When La₂MnAgN [P4/mmm, tetragonal] is calculated with r²SCAN, the formation energy relative to the convex hull is 3 meV/atom, the cohesive energy per atom is 4.47 eV/atom, the total DOS at the Fermi energy is 0.75 per eV per atom, the unenhanced Sommerfeld coefficient γ is 8.85 mJ/(mol K²) and the density is 6.99 g/cm³.

We ran r²SCAN on La₂MgAl [Fm3̄m, cubic] and found that its formation energy relative to the convex hull is 24 meV/atom, its cohesive energy per atom is 3.56 eV/atom, its total DOS at the Fermi energy is 0.74 per eV per atom, its unenhanced Sommerfeld coefficient γ is 6.96 mJ/(mol K²) and its density is 4.67 g/cm³.

We ran r²SCAN on FeZn₂Al [I4/mmm, tetragonal] and found that its formation energy relative to the convex hull is 40 meV/atom, its cohesive energy per atom is 2.88 eV/atom, its total DOS at the Fermi energy is 0.26 per eV per atom, its unenhanced Sommerfeld coefficient γ is 2.44 mJ/(mol K²) and its density is 6.77 g/cm³.

When Sc₄WRu₅ [P4/mmm, tetragonal] is calculated with r²SCAN, the formation energy relative to the convex hull is 70 meV/atom, the cohesive energy per atom is 6.04 eV/atom, the total DOS at the Fermi energy is 0.49 per eV per atom, the unenhanced Sommerfeld coefficient γ is 11.6 mJ/(mol K²), the density is 9.02 g/cm³ and the heat of formation with spin-orbit effects included is -0.482 eV/atom.

When Rh₄Zn₃Sn [P4/mmm, tetragonal] is calculated with r²SCAN, the formation energy relative to the convex hull is 0.0 meV/atom, the cohesive energy per atom is 4.21 eV/atom, the total DOS at the Fermi energy is 0.30 per eV per atom, the unenhanced Sommerfeld coefficient γ is 5.68 mJ/(mol K²), the density is 10.71 g/cm³ and the heat of formation with spin-orbit effects included is -0.522 eV/atom.

We ran r²SCAN on Mg₂HfZr₃N₆ [C2/m, monoclinic] and found that its formation energy relative to the convex hull is 46 meV/atom, its cohesive energy per atom is 6.36 eV/atom, its total DOS at the Fermi energy is 0.23 per eV per atom, its unenhanced Sommerfeld coefficient γ is 6.4 mJ/(mol K²), its density is 7.03 g/cm³ and its heat of formation with spin-orbit effects included is -1.722 eV/atom.

When Sc₄CP₂ [Pbam, orthorhombic] is calculated with r²SCAN, the formation energy relative to the convex hull is 13 meV/atom, the cohesive energy per atom is 5.58 eV/atom, the total DOS at the Fermi energy is 0.58 per eV per atom, the unenhanced Sommerfeld coefficient γ is 9.52 mJ/(mol K²) and the density is 3.36 g/cm³.

When V₄W₃Fe [P4/mmm, tetragonal] is calculated with r²SCAN, the formation energy relative to the convex hull is 24 meV/atom, the cohesive energy per atom is 5.98 eV/atom, the total DOS at the Fermi energy is 0.50 per eV per atom, the unenhanced Sommerfeld coefficient γ is 9.52 mJ/(mol K²), the density is 12.01 g/cm³ and the heat of formation with spin-orbit effects included is -0.061 eV/atom.

When Ca₃ScTe₄ [Cmmm, orthorhombic] is calculated with r2SCAN+rVV10, the formation energy relative to the convex hull is 53 meV/atom, the cohesive energy per atom is 4.34 eV/atom, the total DOS at the Fermi energy is 0.35 per eV per atom, the unenhanced Sommerfeld coefficient γ is 6.56 mJ/(mol K²), the density is 4.70 g/cm³ and the heat of formation with spin-orbit effects included is -1.723 eV/atom.

When GdScSb [P4/nmm, tetragonal] is calculated with r2SCAN+rVV10, the formation energy relative to the convex hull is 0.0 meV/atom, the cohesive energy per atom is 4.78 eV/atom, the total DOS at the Fermi energy is 0.52 per eV per atom, the unenhanced Sommerfeld coefficient γ is 3.63 mJ/(mol K²), the density is 6.92 g/cm³ and the heat of formation with spin-orbit effects included is -1.011 eV/atom.

When Gd₂AlGe₂ [C2/c, monoclinic] is calculated with r²SCAN, the formation energy relative to the convex hull is 0.0 meV/atom, the cohesive energy per atom is 4.67 eV/atom, the total DOS at the Fermi energy is 0.22 per eV per atom, the unenhanced Sommerfeld coefficient γ is 2.60 mJ/(mol K²) and the density is 7.46 g/cm³.

We ran r²SCAN on Sr₂Au₂In [P4/mbm, tetragonal] and found that its formation energy relative to the convex hull is 42 meV/atom, its cohesive energy per atom is 3.30 eV/atom, its total DOS at the Fermi energy is 0.60 per eV per atom, its unenhanced Sommerfeld coefficient γ is 7.05 mJ/(mol K²), its density is 8.16 g/cm³ and its heat of formation with spin-orbit effects included is -0.731 eV/atom.

When Y2ScPtAu2In3 [Amm2] is calculated with r²SCAN, the formation energy relative to the convex hull is 9 meV/atom, the cohesive energy per atom is 4.47 eV/atom, the total DOS at the Fermi energy is 0.44 per eV per atom, the unenhanced Sommerfeld coefficient γ is 9.27 mJ/(mol K²), the density is 9.85 g/cm³ and the heat of formation with spin-orbit effects included is -0.932 eV/atom.

When Ag₂TiV₂Se₆ [C2/m, monoclinic] is calculated with r²SCAN, the formation energy relative to the convex hull is 36 meV/atom, the cohesive energy per atom is 3.99 eV/atom, the total DOS at the Fermi energy is 0.19 per eV per atom, the unenhanced Sommerfeld coefficient γ is 5.1 mJ/(mol K²) and the density is 6.03 g/cm³.

When Ag₂MnInS₄ [I4̄, tetragonal] is calculated with r²SCAN, the formation energy relative to the convex hull is 45 meV/atom, the cohesive energy per atom is 3.45 eV/atom, the total DOS at the Fermi energy is 0.44 per eV per atom, the unenhanced Sommerfeld coefficient γ is 8.32 mJ/(mol K²) and the density is 4.62 g/cm³.

We ran r²SCAN on LaZn₂P₂ [P3̄m1, trigonal] and found that its formation energy relative to the convex hull is 46 meV/atom, its cohesive energy per atom is 3.58 eV/atom, its total DOS at the Fermi energy is 0.37 per eV per atom, its unenhanced Sommerfeld coefficient γ is 4.40 mJ/(mol K²) and its density is 5.49 g/cm³.

When MnIn4 [Im-3m] is calculated with r²SCAN, the formation energy relative to the convex hull is 0.0 meV/atom, the cohesive energy per atom is 2.61 eV/atom, the total DOS at the Fermi energy is 0.38 per eV per atom, the unenhanced Sommerfeld coefficient γ is 4.50 mJ/(mol K²) and the density is 7.05 g/cm³.

We ran r²SCAN on CaMn₂C₂ [Fddd, orthorhombic] and found that its formation energy relative to the convex hull is 71 meV/atom, its cohesive energy per atom is 4.86 eV/atom, its total DOS at the Fermi energy is 0.48 per eV per atom, its unenhanced Sommerfeld coefficient γ is 5.60 mJ/(mol K²) and its density is 4.76 g/cm³.

We ran r²SCAN on Cu6CmO8Cl [Fm-3m] and found that its formation energy relative to the convex hull is 0.0 meV/atom, its cohesive energy per atom is 4.41 eV/atom, its total DOS at the Fermi energy is 0.14 per eV per atom, its unenhanced Sommerfeld coefficient γ is 0.40 ×10⁻⁴ k_B/K per atom, its density is 6.64 g/cm³ and its net magnetisation is 7 μB per formula unit.

When Sc₃MgRh [C2/m, monoclinic] is calculated with r²SCAN, the formation energy relative to the convex hull is 40 meV/atom, the cohesive energy per atom is 4.27 eV/atom, the total DOS at the Fermi energy is 0.66 per eV per atom, the unenhanced Sommerfeld coefficient γ is 7.80 mJ/(mol K²) and the density is 4.14 g/cm³.

When Sc₃HfZr₂N₆ [C2/m, monoclinic] is calculated with r²SCAN, the formation energy relative to the convex hull is 9 meV/atom, the cohesive energy per atom is 6.98 eV/atom, the total DOS at the Fermi energy is 0.24 per eV per atom, the unenhanced Sommerfeld coefficient γ is 6.7 mJ/(mol K²), the density is 6.90 g/cm³ and the heat of formation with spin-orbit effects included is -2.100 eV/atom.

When antiperovskite Fe₃PtN is calculated with r²SCAN, the formation energy relative to the convex hull is 0.0 meV/atom, the cohesive energy per atom is 5.11 eV/atom, the total DOS at the Fermi energy is 0.66 per eV per atom, the unenhanced Sommerfeld coefficient γ is 7.80 mJ/(mol K²), the density is 10.99 g/cm³ and the heat of formation with spin-orbit effects included is -0.210 eV/atom.

When MgZr2Ni9 [P4/mmm] is calculated with r²SCAN, the formation energy relative to the convex hull is 50 meV/atom, the cohesive energy per atom is 4.87 eV/atom, the total DOS at the Fermi energy is 0.39 per eV per atom, the unenhanced Sommerfeld coefficient γ is 11.0 mJ/(mol K²) and the density is 8.17 g/cm³.

When LiSr₂Ge₃ [Fmmm, orthorhombic] is calculated with r²SCAN, the formation energy relative to the convex hull is 0.0 meV/atom, the cohesive energy per atom is 3.45 eV/atom, the total DOS at the Fermi energy is 0.18 per eV per atom, the unenhanced Sommerfeld coefficient γ is 2.52 mJ/(mol K²) and the density is 4.43 g/cm³.

We ran r²SCAN on Ni₂PtSn [Fm3̄m, cubic] and found that its formation energy relative to the convex hull is 117 meV/atom, its cohesive energy per atom is 4.75 eV/atom, its total DOS at the Fermi energy is 0.55 per eV per atom, its unenhanced Sommerfeld coefficient γ is 5.20 mJ/(mol K²), its density is 12.92 g/cm³ and its heat of formation with spin-orbit effects included is -0.173 eV/atom.

When Sc₂BC₂ [I4/mmm, tetragonal] is calculated with r²SCAN, the formation energy relative to the convex hull is 0.0 meV/atom, the cohesive energy per atom is 6.60 eV/atom, the total DOS at the Fermi energy is 0.35 per eV per atom, the unenhanced Sommerfeld coefficient γ is 4.10 mJ/(mol K²) and the density is 3.50 g/cm³.

We ran r²SCAN on Ba₆Si₅N₂ [Pmmn, orthorhombic] and found that its formation energy relative to the convex hull is 83 meV/atom, its cohesive energy per atom is 4.16 eV/atom, its total DOS at the Fermi energy is 0.21 per eV per atom, its unenhanced Sommerfeld coefficient γ is 6.4 mJ/(mol K²) and its density is 4.43 g/cm³.

We ran r²SCAN on Fe2Rh9Cu [P4/mmm] and found that its formation energy relative to the convex hull is 44 meV/atom, its cohesive energy per atom is 5.23 eV/atom, its total DOS at the Fermi energy is 0.94 per eV per atom, its unenhanced Sommerfeld coefficient γ is 26.5 mJ/(mol K²) and its density is 11.34 g/cm³.

We ran r²SCAN on Mn₃Rh₁₂Ir [P4/mmm, tetragonal] and found that its formation energy relative to the convex hull is 14 meV/atom, its cohesive energy per atom is 5.30 eV/atom, its total DOS at the Fermi energy is 1.01 per eV per atom, its unenhanced Sommerfeld coefficient γ is 38.2 mJ/(mol K²), its density is 12.01 g/cm³ and its heat of formation with spin-orbit effects included is -0.172 eV/atom.

We ran r²SCAN on Ag₇Zn₂Al₂ [Imm2, orthorhombic] and found that its formation energy relative to the convex hull is 49 meV/atom, its cohesive energy per atom is 2.76 eV/atom, its total DOS at the Fermi energy is 0.25 per eV per atom, its unenhanced Sommerfeld coefficient γ is 6.4 mJ/(mol K²) and its density is 8.59 g/cm³.

When Pd₂AgCd₃ [P4/mmm, tetragonal] is calculated with r²SCAN, the formation energy relative to the convex hull is 4 meV/atom, the cohesive energy per atom is 2.71 eV/atom, the total DOS at the Fermi energy is 0.32 per eV per atom, the unenhanced Sommerfeld coefficient γ is 4.44 mJ/(mol K²) and the density is 10.38 g/cm³.

We ran r²SCAN on TaW [C2/m, monoclinic] and found that its formation energy relative to the convex hull is 32 meV/atom, its cohesive energy per atom is 8.04 eV/atom, its total DOS at the Fermi energy is 0.64 per eV per atom, its unenhanced Sommerfeld coefficient γ is 3.04 mJ/(mol K²), its density is 17.99 g/cm³ and its heat of formation with spin-orbit effects included is -0.072 eV/atom.